First-principles data

| crystal | symmetry | functional | result |
|---|---|---|---|
| InZnRhIr | P-43m | r2SCAN | unit cell volume (Z = 4) 239.8 Å³; volume per atom 14.99 Å³ |
| NaUOsO6 | Pc | r2SCAN+U | unit cell volume 242.6 Å³; number of atoms in the cell 18 |
| TiZrSeS3 | Amm2 | MACE-MPA-0 (machine-learned potential) | unit-cell volume 267.3 Å³; number of atoms in the cell 12; volume per atom 22.28 Å³ |
| ZrTaSi | I4/mmm | HSE06 | volume of the unit cell 210.2 Å³; number of atoms in the cell 12; volume per atom 17.52 Å³ |